Calculated properties

r2SCAN meta-GGA run on tetragonal Zr-Pd-Pt-Zn compound ZrPdPtZn (#119) finished: energy above the ground-state hull = 68 meV per atom, cohesion energy = 5.07 eV/atom, DOS(E_F) = 0.28 per eV per atom, γ_band = 2.64 mJ/(mol K²), D_calc = 11.8 g/cc, ΔE_f with SOC = -0.824 eV/atom
r2SCAN meta-GGA run on orthorhombic strontium palladium silicide (Sr4Pd3Si) (#25) finished: energy above the ground-state hull = 56 meV per atom, cohesion energy = 3.60 eV/atom, DOS(E_F) = 0.45 per eV per atom, γ_band = 8.40 mJ/(mol K²), D_calc = 5.12 g/cc
r2SCAN meta-GGA run on tetragonal Ta-Pd-Ag compound Ta3PdAg (#107) finished: energy above the ground-state hull = 79 meV per atom, cohesion energy = 6.25 eV/atom, DOS(E_F) = 0.53 per eV per atom, γ_band = 6.25 mJ/(mol K²), D_calc = 14.71 g/cc, ΔE_f with SOC = -0.085 eV/atom
r2SCAN meta-GGA run on rhombohedral potassium palladium phosphide (K3Pd3P2) (#166) finished: energy above the ground-state hull = 0.0 meV per atom, cohesion energy = 3.21 eV/atom, DOS(E_F) = 0.47 per eV per atom, γ_band = 8.88 mJ/(mol K²), D_calc = 4.36 g/cc
r2SCAN+rVV10 run on tetragonal calcium iron carbide (CaFeC) (#129) finished: energy above the ground-state hull = 167 meV per atom, cohesion energy = 4.95 eV/atom, DOS(E_F) = 0.36 per eV per atom, γ_band = 2.58 mJ/(mol K²), D_calc = 3.73 g/cc
r2SCAN meta-GGA run on orthorhombic yttrium nickel silicide (Y3Ni4Si4) (#71) finished: energy above the ground-state hull = 0.0 meV per atom, cohesion energy = 5.37 eV/atom, DOS(E_F) = 0.61 per eV per atom, γ_band = 15.7 mJ/(mol K²), D_calc = 5.61 g/cc
r2SCAN meta-GGA run on monoclinic Sr-In-Sn compound Sr2In3Sn2 (#12) finished: energy above the ground-state hull = 97 meV per atom, cohesion energy = 2.92 eV/atom, DOS(E_F) = 0.48 per eV per atom, γ_band = 7.84 mJ/(mol K²), D_calc = 5.91 g/cc, ΔE_f with SOC = -0.455 eV/atom
r2SCAN meta-GGA run on trigonal calcium iridium carbide (Ca2IrC2) (#164) finished: energy above the ground-state hull = 0.0 meV per atom, cohesion energy = 5.67 eV/atom, DOS(E_F) = 0.43 per eV per atom, γ_band = 5.10 mJ/(mol K²), D_calc = 5.34 g/cc, ΔE_f with SOC = -0.356 eV/atom
r2SCAN meta-GGA run on rhombohedral copper platinum oxide (Cu3PtO6) (#146) finished: energy above the ground-state hull = 52 meV per atom, cohesion energy = 4.04 eV/atom, DOS(E_F) = 0.28 per eV per atom, γ_band = 6.6 mJ/(mol K²), D_calc = 8.00 g/cc, ΔE_f with SOC = -0.613 eV/atom
r2SCAN meta-GGA run on La2MnIr3 (R-3m) finished: energy above the ground-state hull = 0.0 meV per atom, cohesion energy = 6.12 eV/atom, DOS(E_F) = 0.63 per eV per atom, γ_band = 8.94 mJ/(mol K²), D_calc = 13.17 g/cc, ΔE_f with SOC = -0.699 eV/atom
r2SCAN+rVV10 run on rhombohedral barium lanthanum telluride (BaLaTe2) (#166) finished: energy above the ground-state hull = 28 meV per atom, cohesion energy = 4.82 eV/atom, DOS(E_F) = 0.51 per eV per atom, γ_band = 4.76 mJ/(mol K²), D_calc = 5.86 g/cc, ΔE_f with SOC = -1.944 eV/atom
r2SCAN meta-GGA run on tetragonal Mg-Pd-Au compound MgPd6Au2 (#136) finished: energy above the ground-state hull = 0.0 meV per atom, cohesion energy = 3.97 eV/atom, DOS(E_F) = 0.74 per eV per atom, γ_band = 15.75 mJ/(mol K²), D_calc = 12.53 g/cc, ΔE_f with SOC = -0.292 eV/atom
r2SCAN meta-GGA run on monoclinic palladium platinum antimonide (Pd8Pt2Sb) (#12) finished: energy above the ground-state hull = 7 meV per atom, cohesion energy = 4.43 eV/atom, DOS(E_F) = 1.01 per eV per atom, γ_band = 26.1 mJ/(mol K²), D_calc = 13.4 g/cc, ΔE_f with SOC = -0.180 eV/atom
r2SCAN meta-GGA run on CoMn2RuN4 (P1) finished: energy above the ground-state hull = 156 meV per atom, cohesion energy = 4.72 eV/atom, DOS(E_F) = 0.44 per eV per atom, γ_band = 8.24 mJ/(mol K²), D_calc = 6.41 g/cc
r2SCAN+rVV10 run on tetragonal barium calcium arsenide (BaCaAs) (#139) finished: energy above the ground-state hull = 2 meV per atom, cohesion energy = 3.68 eV/atom, DOS(E_F) = 0.23 per eV per atom, γ_band = 1.59 mJ/(mol K²), D_calc = 4.36 g/cc
r2SCAN meta-GGA run on hexagonal Sc-Rh-In compound Sc3Rh2In3 (#189) finished: energy above the ground-state hull = 22 meV per atom, cohesion energy = 4.53 eV/atom, DOS(E_F) = 0.56 per eV per atom, γ_band = 10.56 mJ/(mol K²), D_calc = 7.20 g/cc
r2SCAN meta-GGA run on tetragonal Al2CoFe2PtTi2 (#115) finished: energy above the ground-state hull = 9 meV per atom, cohesion energy = 5.14 eV/atom, DOS(E_F) = 0.33 per eV per atom, γ_band = 6.32 mJ/(mol K²), D_calc = 8.21 g/cc, ΔE_f with SOC = -0.600 eV/atom
r2SCAN meta-GGA run on tetragonal Zr-Nb-Al compound ZrNb2Al4 (#139) finished: energy above the ground-state hull = 22 meV per atom, cohesion energy = 5.17 eV/atom, DOS(E_F) = 0.20 per eV per atom, γ_band = 3.29 mJ/(mol K²), D_calc = 5.20 g/cc
r2SCAN meta-GGA run on rhombohedral Ag-Al compound AgAl7 (#166) finished: energy above the ground-state hull = 8 meV per atom, cohesion energy = 3.50 eV/atom, DOS(E_F) = 0.33 per eV per atom, γ_band = 6.16 mJ/(mol K²), D_calc = 3.83 g/cc
r2SCAN+rVV10 run on orthorhombic barium platinum bismuth arsenide (BaPtBiAs) (#63) finished: energy above the ground-state hull = 21 meV per atom, cohesion energy = 4.36 eV/atom, DOS(E_F) = 0.32 per eV per atom, γ_band = 3.00 mJ/(mol K²), D_calc = 9.52 g/cc, ΔE_f with SOC = -0.856 eV/atom
r2SCAN meta-GGA run on tetragonal Ni-Cu-Au compound NiCu2Au (#119) finished: energy above the ground-state hull = 67 meV per atom, cohesion energy = 3.93 eV/atom, DOS(E_F) = 0.47 per eV per atom, γ_band = 4.40 mJ/(mol K²), D_calc = 12.49 g/cc, ΔE_f with SOC = 0.017 eV/atom
r2SCAN+rVV10 run on distorted 1T-NbTe2 finished: energy above the ground-state hull = 0.0 meV per atom, cohesion energy = 4.47 eV/atom, DOS(E_F) = 0.37 per eV per atom, γ_band = 2.58 mJ/(mol K²), D_calc = 7.23 g/cc, ΔE_f with SOC = -0.544 eV/atom; vs measured: Sommerfeld coefficient = 3 mJ/(mol K²), density = 7.37 g/cm³ (monoclinic, distorted octahedral)
r2SCAN meta-GGA run on hexagonal Ta-Mo-Ir compound TaMoIr6 (#187) finished: energy above the ground-state hull = 2 meV per atom, cohesion energy = 7.59 eV/atom, DOS(E_F) = 0.44 per eV per atom, γ_band = 8.32 mJ/(mol K²), D_calc = 20.34 g/cc, ΔE_f with SOC = -0.549 eV/atom
r2SCAN meta-GGA run on cubic Mg-Ir-Cu-Al compound MgIrCuAl (#216) finished: energy above the ground-state hull = 94 meV per atom, cohesion energy = 4.57 eV/atom, DOS(E_F) = 0.33 per eV per atom, γ_band = 3.08 mJ/(mol K²), D_calc = 9.17 g/cc, ΔE_f with SOC = -0.475 eV/atom
r2SCAN+rVV10 run on monoclinic tantalum vanadium telluride (TaV2Te6) (#12) finished: energy above the ground-state hull = 59 meV per atom, cohesion energy = 4.14 eV/atom, DOS(E_F) = 0.37 per eV per atom, γ_band = 7.92 mJ/(mol K²), D_calc = 7.36 g/cc, ΔE_f with SOC = -0.447 eV/atom
r2SCAN meta-GGA run on rhombohedral ClK7N12 (#148) finished: energy above the ground-state hull = 44 meV per atom, cohesion energy = 3.60 eV/atom, DOS(E_F) = 0.40 per eV per atom, γ_band = 19.0 mJ/(mol K²), D_calc = 1.89 g/cc
r2SCAN meta-GGA run on Rh4Pd (Immm) finished: energy above the ground-state hull = 54 meV per atom, cohesion energy = 5.12 eV/atom, DOS(E_F) = 1.39 per eV per atom, γ_band = 16.35 mJ/(mol K²), D_calc = 12.34 g/cc
r2SCAN meta-GGA run on hexagonal La-Ni-In compound La8NiIn3 (#186) finished: energy above the ground-state hull = 0.0 meV per atom, cohesion energy = 4.06 eV/atom, DOS(E_F) = 0.75 per eV per atom, γ_band = 21.1 mJ/(mol K²), D_calc = 6.71 g/cc
r2SCAN meta-GGA run on hexagonal zirconium cobalt arsenide (ZrCo6As4) (#187) finished: energy above the ground-state hull = 61 meV per atom, cohesion energy = 4.43 eV/atom, DOS(E_F) = 0.33 per eV per atom, γ_band = 8.6 mJ/(mol K²), D_calc = 8.65 g/cc
r2SCAN meta-GGA run on tetragonal La-Pd-Ga compound La3Pd7Ga2 (#139) finished: energy above the ground-state hull = 88 meV per atom, cohesion energy = 4.64 eV/atom, DOS(E_F) = 0.43 per eV per atom, γ_band = 12.2 mJ/(mol K²), D_calc = 8.89 g/cc
r2SCAN meta-GGA run on monoclinic Ti-Nb-Mo compound TiNb6Mo3 (#11) finished: energy above the ground-state hull = 19 meV per atom, cohesion energy = 6.09 eV/atom, DOS(E_F) = 0.92 per eV per atom, γ_band = 21.7 mJ/(mol K²), D_calc = 8.67 g/cc
r2SCAN meta-GGA run on tetragonal B8La5Si2 (#127) finished: energy above the ground-state hull = 54 meV per atom, cohesion energy = 5.83 eV/atom, DOS(E_F) = 0.36 per eV per atom, γ_band = 12.6 mJ/(mol K²), D_calc = 5.55 g/cc